Q: What does r2SCAN+rVV10 shifted to the HSE06 gap give for ThIrSb (#216)?
A: The refractive index extrapolated to infinite wavelength is 4.18, the electronic part of the relative permittivity (ε_el) is 17.5, the real refractive index (589 nm) is 4.91, the direct optical absorption onset E_onset at 1 μm⁻¹ is 1.22 eV, the calculated excess of the optical onset over the energy gap is 0.08 eV and the direct optical absorption onset E_onset at 10 μm⁻¹ is 1.75 eV.

Q: What does r2SCAN+rVV10 shifted to the HSE06 gap give for Rb3H2I (#164)?
A: The refractive index extrapolated to infinite wavelength is 1.67, the electronic part of the relative permittivity (ε_el) is 2.78, the real refractive index (589 nm) is 1.71, the long-wavelength refractive-index anisotropy is 0.024, the refractive-index anisotropy at 589 nm is 0.028 and the V_d is 21.

Q: What does r2SCAN shifted to the HSE06 gap give for Cu2PdF6 (#15)?
A: The refractive index extrapolated to infinite wavelength is 1.78, the electronic part of the relative permittivity (ε_el) is 3.18, the real refractive index (589 nm) is 1.89, the long-wavelength refractive-index anisotropy is 0.236, the refractive-index anisotropy at 589 nm is 0.334 and the V_d is 6.4.

Q: What does r2SCAN shifted to the HSE06 gap + SOC give for BaAu2O2 (#141)?
A: The refractive index extrapolated to infinite wavelength is 2.45, the electronic part of the relative permittivity (ε_el) is 5.99, the real refractive index (589 nm) is 2.66, the long-wavelength refractive-index anisotropy is 0.005, the refractive-index anisotropy at 589 nm is 0.033 and the direct optical absorption onset E_onset at 1 μm⁻¹ is 2.36 eV.

Q: What does r2SCAN shifted to the HSE06 gap + SOC give for C7H6K3N3O4PbS3 (#11)?
A: The refractive index extrapolated to infinite wavelength is 1.77, the electronic part of the relative permittivity (ε_el) is 3.14, the real refractive index (589 nm) is 1.82, the long-wavelength refractive-index anisotropy is 0.252, the refractive-index anisotropy at 589 nm is 0.284 and the V_d is 23.

Task: estimate the r2SCAN shifted to the HSE06 gap result for CsLiCdP2O7 (#26).
Answer: refractive index extrapolated to infinite wavelength 1.60, electronic part of the relative permittivity (ε_el) 2.57, real refractive index (589 nm) 1.62, long-wavelength refractive-index anisotropy 0.008, refractive-index anisotropy at 589 nm 0.008 and V_d 69

Q: What does r2SCAN+rVV10 shifted to the HSE06 gap give for Cs2EuAt4 (#139)?
A: The refractive index extrapolated to infinite wavelength is 1.78, the electronic part of the relative permittivity (ε_el) is 3.16, the real refractive index (589 nm) is 1.82, the long-wavelength refractive-index anisotropy is 0.002, the refractive-index anisotropy at 589 nm is 0.003 and the V_d is 22.

Task: estimate the r2SCAN shifted to the HSE06 gap result for Fe2ZrSi (#225).
Answer: refractive index extrapolated to infinite wavelength 4.26, electronic part of the relative permittivity (ε_el) 18.2, real refractive index (589 nm) 5.43, direct optical absorption onset E_onset at 1 μm⁻¹ 2.14 eV, calculated excess of the optical onset over the energy gap 0.03 eV and direct optical absorption onset E_onset at 10 μm⁻¹ 2.21 eV

Q: What does r2SCAN+U+rVV10 shifted to the HSE06 gap give for C8H16CoO12 (P-1)?
A: The refractive index extrapolated to infinite wavelength is 1.70, the electronic part of the relative permittivity (ε_el) is 2.88, the real refractive index (589 nm) is 1.76, the long-wavelength refractive-index anisotropy is 0.276, the refractive-index anisotropy at 589 nm is 0.331 and the V_d is 11.

Task: estimate the r2SCAN shifted to the HSE06 gap result for LiCaInN2 (#14).
Answer: refractive index extrapolated to infinite wavelength 2.42, electronic part of the relative permittivity (ε_el) 5.84, real refractive index (589 nm) 2.73, long-wavelength refractive-index anisotropy 0.146, refractive-index anisotropy at 589 nm 0.217 and direct optical absorption onset E_onset at 1 μm⁻¹ 2.12 eV

Q: What does r2SCAN shifted to the HSE06 gap give for Rb6MgF8 (#225)?
A: The refractive index extrapolated to infinite wavelength is 1.40, the electronic part of the relative permittivity (ε_el) is 1.95, the real refractive index (589 nm) is 1.40, the V_d is 96, the direct optical absorption onset E_onset at 1 μm⁻¹ is 6.91 eV and the calculated excess of the optical onset over the energy gap is 0.12 eV.

Task: estimate the r2SCAN+rVV10 shifted to the HSE06 gap result for CsBiSnCl6 (#149).
Answer: refractive index extrapolated to infinite wavelength 1.86, electronic part of the relative permittivity (ε_el) 3.46, real refractive index (589 nm) 1.92, long-wavelength refractive-index anisotropy 0.016, refractive-index anisotropy at 589 nm 0.019 and V_d 19

Task: estimate the r2SCAN+U shifted to the HSE06 gap result for SrBiCoRuO6 (#7).
Answer: refractive index extrapolated to infinite wavelength 2.61, electronic part of the relative permittivity (ε_el) 6.84, real refractive index (589 nm) 3.06, long-wavelength refractive-index anisotropy 0.077, refractive-index anisotropy at 589 nm 0.180 and direct optical absorption onset E_onset at 1 μm⁻¹ 2.23 eV

Q: What does r2SCAN+rVV10 shifted to the HSE06 gap give for Tl5LaS4 (#12)?
A: The refractive index extrapolated to infinite wavelength is 3.00, the electronic part of the relative permittivity (ε_el) is 9.02, the real refractive index (589 nm) is 3.89, the long-wavelength refractive-index anisotropy is 0.102, the refractive-index anisotropy at 589 nm is 0.532 and the direct optical absorption onset E_onset at 1 μm⁻¹ is 1.93 eV.

Q: What does r2SCAN shifted to the HSE06 gap give for Ra2CuWO6 (#139)?
A: The refractive index extrapolated to infinite wavelength is 2.19, the electronic part of the relative permittivity (ε_el) is 4.80, the real refractive index (589 nm) is 2.28, the long-wavelength refractive-index anisotropy is 0.200, the refractive-index anisotropy at 589 nm is 0.274 and the V_d is 16.

Task: estimate the r2SCAN shifted to the HSE06 gap result for Na2Nb4O11 (#167).
Answer: refractive index extrapolated to infinite wavelength 2.25, electronic part of the relative permittivity (ε_el) 5.05, real refractive index (589 nm) 2.34, long-wavelength refractive-index anisotropy 0.095, refractive-index anisotropy at 589 nm 0.114 and V_d 19